First-principles data

Bi3La3Y (space group P213, no. 198)
functional: r2SCAN+rVV10
mean Bader charge on lanthanum atoms: 1.26 e
mean Bader charge on yttrium atoms: 1.47 e
mean Bader charge on bismuth atoms: -1.75 e